DFT results

Fe3Rh3Pd2 (R-3m) | r²SCAN | decomposition energy (negative if stable): 113 meV atom⁻¹ | E_coh: 4.90 eV atom⁻¹ | DOS at EF: 0.81 per eV per atom
Ti2Ni4P3 (Pm) | r2SCAN+rVV10 | decomposition energy (negative if stable): 1 meV atom⁻¹ | E_coh: 5.41 eV atom⁻¹ | DOS at EF: 0.54 per eV per atom